At the r2SCAN meta-GGA level, the point defect Vac(O)^{0} in alpha-Zn2V2O7 (Wyckoff position 8f (0.22, 0.42, 0.11), in the O-rich limit) shows a formation energy E_f of 4.05 eV.